1. CaY5In3 (space group P63/mcm, no. 193): DFT-r2SCAN states at the Fermi level per eV per atom of its element (Ca 3d) 0.13, states at the Fermi level per eV per atom of its element (Y 4d) 0.56, states at the Fermi level per eV per atom of its element (In 5s) 0.004, states at the Fermi level per eV per atom of its element (In 5p) 0.13
2. La2Mg16Rh (space group R3m, no. 160): DFT-r2SCAN states at the Fermi level per eV per atom of its element (La 5d) 1.56, states at the Fermi level per eV per atom of its element (La 4f) 0.11, states at the Fermi level per eV per atom of its element (Rh 4d) 0.56
3. Ca4In5Ga2 (space group P2/m, no. 10): DFT-r2SCAN states at the Fermi level per eV per atom of its element (Ca 3d) 0.40, states at the Fermi level per eV per atom of its element (In 5s) 0.053, states at the Fermi level per eV per atom of its element (In 5p) 0.44, states at the Fermi level per eV per atom of its element (Ga 4s) 0.049, states at the Fermi level per eV per atom of its element (Ga 4p) 0.49
4. La2PdCu3As4 (space group P-4m2, no. 115): DFT-r2SCAN states at the Fermi level per eV per atom of its element (La 5d) 0.21, states at the Fermi level per eV per atom of its element (La 4f) 0.094, states at the Fermi level per eV per atom of its element (Pd 4d) 0.25, states at the Fermi level per eV per atom of its element (Cu 3d) 0.12, states at the Fermi level per eV per atom of its element (As 4s) 0.024, states at the Fermi level per eV per atom of its element (As 4p) 0.34
5. MnFeZnN (space group R3m, no. 160): DFT-r2SCAN states at the Fermi level per eV per atom of its element (Mn 3d) 0.55, states at the Fermi level per eV per atom of its element (Fe 3d) 0.84, states at the Fermi level per eV per atom of its element (Zn 3d) 0.013, states at the Fermi level per eV per atom of its element (N 2p) 0.17
6. vanadium dihydride (VH2) (space group I4/mmm, no. 139): DFT-r2SCAN states at the Fermi level per eV per atom of its element (V 3d) 1.18, states at the Fermi level per eV per atom of its element (H 1s) 0.009
7. ordered Mg0.5Zn1.5Ni (space group P6/mmm, no. 191): DFT-r2SCAN states at the Fermi level per eV per atom of its element (Ni 3d) 0.64, states at the Fermi level per eV per atom of its element (Zn 3d) 0.013
8. FeRuRh3 (space group P21/m, no. 11): DFT-r2SCAN states at the Fermi level per eV per atom of its element (Fe 3d) 0.65, states at the Fermi level per eV per atom of its element (Ru 4d) 0.99, states at the Fermi level per eV per atom of its element (Rh 4d) 0.86
9. Ca2Pd4InAs3 (space group P-4m2): DFT-r2SCAN states at the Fermi level per eV per atom of its element (Ca 3d) 0.32, states at the Fermi level per eV per atom of its element (Pd 4d) 0.39, states at the Fermi level per eV per atom of its element (In 5s) 0.11, states at the Fermi level per eV per atom of its element (In 5p) 0.39, states at the Fermi level per eV per atom of its element (As 4s) 0.045, states at the Fermi level per eV per atom of its element (As 4p) 0.56
10. K2MnSb2Se6 (space group C2/m): r2SCAN+rVV10 states at the Fermi level per eV per atom of its element (Mn 3d) 0.43, states at the Fermi level per eV per atom of its element (Sb 5s) 0.36, states at the Fermi level per eV per atom of its element (Sb 5p) 0.043, states at the Fermi level per eV per atom of its element (Se 4p) 0.60
11. La2Pt4Ga3Sn (space group P-4m2, no. 115): DFT-r2SCAN states at the Fermi level per eV per atom of its element (La 5d) 0.67, states at the Fermi level per eV per atom of its element (La 4f) 0.078, states at the Fermi level per eV per atom of its element (Pt 5d) 0.28, states at the Fermi level per eV per atom of its element (Ga 4s) 0.061, states at the Fermi level per eV per atom of its element (Ga 4p) 0.46, states at the Fermi level per eV per atom of its element (Sn 5s) 0.017
12. ordered V2W0.5Mo2.5 (space group P4/mmm, no. 123): DFT-r2SCAN states at the Fermi level per eV per atom of its element (V 3d) 0.53, states at the Fermi level per eV per atom of its element (W 5d) 0.26, states at the Fermi level per eV per atom of its element (Mo 4d) 0.40
13. PdSnSb (space group F-43m, no. 216): DFT-r2SCAN states at the Fermi level per eV per atom of its element (Pd 4d) 0.28, states at the Fermi level per eV per atom of its element (Sn 5s) 0.21, states at the Fermi level per eV per atom of its element (Sn 5p) 0.42, states at the Fermi level per eV per atom of its element (Sb 5s) 0.13, states at the Fermi level per eV per atom of its element (Sb 5p) 0.58
14. MgAgIn (space group P-62m, no. 189): DFT-r2SCAN states at the Fermi level per eV per atom of its element (Ag 4d) 0.040, states at the Fermi level per eV per atom of its element (In 5s) 0.11, states at the Fermi level per eV per atom of its element (In 5p) 0.43
15. Ba4Pd3Ge (space group Pmm2, no. 25): DFT-r2SCAN states at the Fermi level per eV per atom of its element (Ba 5d) 0.43, states at the Fermi level per eV per atom of its element (Pd 4d) 0.19, states at the Fermi level per eV per atom of its element (Ge 4s) 0.010, states at the Fermi level per eV per atom of its element (Ge 4p) 1.09
16. FeNi4Pt3 (space group Immm): DFT-r2SCAN states at the Fermi level per eV per atom of its element (Fe 3d) 0.50, states at the Fermi level per eV per atom of its element (Ni 3d) 1.11, states at the Fermi level per eV per atom of its element (Pt 5d) 0.33
17. Ca3YPd4 (space group P4/mmm, no. 123): DFT-r2SCAN states at the Fermi level per eV per atom of its element (Ca 3d) 0.24, states at the Fermi level per eV per atom of its element (Y 4d) 0.57, states at the Fermi level per eV per atom of its element (Pd 4d) 0.11
18. Sr2Ag4ZnSn3 (space group P-4m2): DFT-r2SCAN states at the Fermi level per eV per atom of its element (Sr 4d) 0.61, states at the Fermi level per eV per atom of its element (Ag 4d) 0.072, states at the Fermi level per eV per atom of its element (Zn 3d) 0.005, states at the Fermi level per eV per atom of its element (Sn 5s) 0.039, states at the Fermi level per eV per atom of its element (Sn 5p) 0.62
19. ScHfRuIr (space group F-43m): DFT-r2SCAN states at the Fermi level per eV per atom of its element (Sc 3d) 0.10, states at the Fermi level per eV per atom of its element (Hf 5d) 0.16, states at the Fermi level per eV per atom of its element (Ru 4d) 0.23, states at the Fermi level per eV per atom of its element (Ir 5d) 0.18
20. MnPtZnGa (space group I-4m2, no. 119): DFT-r2SCAN states at the Fermi level per eV per atom of its element (Mn 3d) 0.42, states at the Fermi level per eV per atom of its element (Pt 5d) 0.19, states at the Fermi level per eV per atom of its element (Zn 3d) 0.008, states at the Fermi level per eV per atom of its element (Ga 4s) 0.055, states at the Fermi level per eV per atom of its element (Ga 4p) 0.28
21. LaRuIrGa2 (space group I-4m2, no. 119): DFT-r2SCAN states at the Fermi level per eV per atom of its element (La 5d) 0.53, states at the Fermi level per eV per atom of its element (La 4f) 0.034, states at the Fermi level per eV per atom of its element (Ru 4d) 0.36, states at the Fermi level per eV per atom of its element (Ir 5d) 0.14, states at the Fermi level per eV per atom of its element (Ga 4s) 0.020, states at the Fermi level per eV per atom of its element (Ga 4p) 0.20
22. SrNi2 (space group C2/m, no. 12): DFT-r2SCAN states at the Fermi level per eV per atom of its element (Sr 4d) 0.15, states at the Fermi level per eV per atom of its element (Ni 3d) 0.81
23. ZrW6Mo5 (space group Immm, no. 71): DFT-r2SCAN states at the Fermi level per eV per atom of its element (Zr 4d) 0.29, states at the Fermi level per eV per atom of its element (W 5d) 0.36, states at the Fermi level per eV per atom of its element (Mo 4d) 0.37
24. La6As2TeSe3 (space group C2/m, no. 12): r2SCAN+rVV10 states at the Fermi level per eV per atom of its element (Se 4p) 0.054